Calculated properties

Formula & Space group & Functional & g(E$_F$) [per eV per atom] \\
\hline
hexagonal LaIr$_5$ & #191 & DFT-r2SCAN & 1.24 \\